First-principles data

Formula  Symmetry  Functional  Result
Zr4ZnCdS  P-1  r²SCAN  volume of the unit cell (Z = 2) 287.2 Å³
Ba3ZnO4  Pnma  r²SCAN  unit cell volume 569.9 Å³; number of atoms in the cell 32; volume per atom 17.81 Å³
ZnF2  Fm-3m, #225  r²SCAN  conventional cell volume (12 atoms) 124.0 Å³
Nb2BiO6  C2/c, #15  r²SCAN  unit cell volume 466.6 Å³; number of formula units Z 4